* AlInP2(100) [zincblende (110)]/orthorhombic perovskite BaTiO3(010) interface: r²SCAN+rVV10 work of separation 1.66 J/m², shortest distance across 1.83 Å, interface dipole 2.29 eV